Computed values

* monoclinic hafnium(IV) oxide, vacancy-H pair (Va(Hf)–H(i)): HSE06 hybrid DFT (remark: the host may rearrange around v_Hf–H_i(+1); shallow levels aren't counted) highest thermodynamically stable charge state 1 e